potassium americium fluoride KAm₂F₈ (C2/m, monoclinic) by r2SCAN => volume 15.1 Å³/atom
platinum iridium oxide Pt₂IrO₆ (P4₂/mnm, tetragonal) by r2SCAN => largest atomic moment 0.39 μB, magnetisation 0.00 T, size of the spin polarisation at Fermi level 0.00 %, lead of parallel spins over the best other order -15 meV per magnetic atom
C₁₂H₂₂Cl₂MgN₁₀O₆ (P1̄, triclinic) by r²SCAN+rVV10 shifted to the HSE06 gap => refractive index at 589 nm (at 29° from a) 1.50, refractive index at 589 nm (at 15° from c) 1.80, refractive index at 589 nm (at 52° from b) 1.93
trigonal GeO₂(101̄0)/orthorhombic BaSiN₂(010) junction by r²SCAN+rVV10 => work of separation 1.08 J/m², shortest distance across 2.46 Å, interface dipole 3.74 eV